Computed values

KCdSbTe3 in P21/m by r2SCAN+rVV10 => energy above the convex hull 6 meV atom⁻¹, atomisation energy per atom 2.67 eV/atom, calculated density 5.15 g cm⁻³, formation energy per atom including spin-orbit coupling -0.565 eV/atom